r²SCAN+rVV10 shifted to the HSE06 gap predicts that C₄H₁₀Bi in P2₁/c has a refractive index at 589 nm (at 44° from a) of 1.99, a refractive index at 589 nm (along b) of 2.09 and a refractive index at 589 nm (at 20° from c) of 2.18. r²SCAN+rVV10 shifted to the HSE06 gap predicts that Ba3 La1 S6 Y1 in R-3c has a refractive index at 589 nm (across c) of 2.37 and a refractive index at 589 nm (along c) of 2.49. r²SCAN shifted to the HSE06 gap predicts that YS2 in C2/m has a refractive index at 589 nm (along b) of 2.42, a refractive index at 589 nm (at 29° from c) of 2.47 and a refractive index at 589 nm (at 23° from a) of 2.83. r²SCAN shifted to the HSE06 gap gives Tl₂CrO₄ (thallium(I) chromate) in Pnma a refractive index at 589 nm (along a) of 2.31, a refractive index at 589 nm (along b) of 2.44 and a refractive index at 589 nm (along c) of 2.35. r²SCAN+U+rVV10 shifted to the HSE06 gap predicts that Br4 Cd1 Co1 in C222₁ has a refractive index at 589 nm (along a) of 1.92, a refractive index at 589 nm (along b) of 1.95 and a refractive index at 589 nm (along c) of 1.99. r²SCAN shifted to the HSE06 gap predicts that Al2 Bi1 S4 in P4/nnc has a refractive index at 589 nm (across c) of 2.67 and a refractive index at 589 nm (along c) of 2.58. r²SCAN shifted to the HSE06 gap with spin–orbit coupling predicts that Pb2HfS4 in Pbam has a refractive index at 589 nm (along a) of 4.06, a refractive index at 589 nm (along b) of 3.49 and a refractive index at 589 nm (along c) of 3.80. r²SCAN+U shifted to the HSE06 gap gives La2 Mn1 O6 Zn1 in R-3 a refractive index at 589 nm (across c) of 2.42 and a refractive index at 589 nm (along c) of 2.36. r²SCAN shifted to the HSE06 gap predicts that CsH₂PO₂ (cesium hypophosphite) in Pnma has a refractive index at 589 nm (along a) of 1.53, a refractive index at 589 nm (along b) of 1.58 and a refractive index at 589 nm (along c) of 1.56. r²SCAN+rVV10 shifted to the HSE06 gap gives C₅H₄LiNO₃S in P-1 a refractive index at 589 nm (at 26° from c) of 1.54, a refractive index at 589 nm (at 43° from b) of 1.83 and a refractive index at 589 nm (at 29° from a) of 1.84. r²SCAN+rVV10 shifted to the HSE06 gap predicts that C8H10O4 in P21/c has a refractive index at 589 nm (at 40° from a) of 1.61, a refractive index at 589 nm (at 31° from c) of 2.20 and a refractive index at 589 nm (along b) of 2.21. r²SCAN shifted to the HSE06 gap gives Rb₂W₂O₇ (rubidium ditungstate) in Pbam a refractive index at 589 nm (along a) of 2.16, a refractive index at 589 nm (along b) of 2.01 and a refractive index at 589 nm (along c) of 2.17. r²SCAN+U+rVV10 shifted to the HSE06 gap gives Br6 K1 Na1 W1 in P-31c a refractive index at 589 nm (across c) of 2.11 and a refractive index at 589 nm (along c) of 1.97. r²SCAN shifted to the HSE06 gap gives As1 Gd2 O8 V1 in I-4m2 a refractive index at 589 nm (across c) of 1.92 and a refractive index at 589 nm (along c) of 2.06. r²SCAN+rVV10 shifted to the HSE06 gap predicts that RbPu2SbS8 in Cm has a refractive index at 589 nm (at 5° from c) of 2.62, a refractive index at 589 nm (nearly perpendicular to the bc plane) of 2.92 and a refractive index at 589 nm (along b) of 3.33. r²SCAN+U shifted to the HSE06 gap predicts that Bi3 Cr1 O7 in C222₁ has a refractive index at 589 nm (along a) of 1.71, a refractive index at 589 nm (along b) of 1.67 and a refractive index at 589 nm (along c) of 1.58.